ZnH2Cl2 [P42/mmc] was studied in r2SCAN+rVV10 (remark: At 298 K the displacement of H is too large for harmonic theory to hold), where its heat capacity C_v at 50 K equals 30.5 J/(mol K), its heat capacity C_v at 100 K equals 65.5 J/(mol K), its heat capacity C_v at 200 K equals 97.5 J/(mol K), its heat capacity C_v at 298 K equals 107.5 J/(mol K), its heat capacity C_v at 600 K equals 114.0 J/(mol K) and its heat capacity C_v at 1000 K equals 116.0 J/(mol K). Y3ONSe2 [C2/m] was studied in r²SCAN, where its heat capacity C_v at 50 K equals 38.5 J/(mol K), its heat capacity C_v at 100 K equals 88.2 J/(mol K), its heat capacity C_v at 200 K equals 134.4 J/(mol K), its heat capacity C_v at 298 K equals 152.6 J/(mol K), its heat capacity C_v at 600 K equals 168.0 J/(mol K) and its heat capacity C_v at 1000 K equals 172.2 J/(mol K).